First-principles data

compound & symmetry & functional & unit cell volume [Å³] & number of atoms in the cell \\
\hline
LiFeNbO4 & Imma & PET-OMat-S (machine-learned potential) & 337.4 & 28 \\